DFT results

r2SCAN+U run on Cs2PbMnF6 (R-3m) finished: cell volume (hexagonal axes) = 1143 Å³, number of atoms in the cell = 60
r²SCAN run on rhombohedral LaFeO3 finished: cell volume (hexagonal axes, 30 atoms) = 366.5 Å³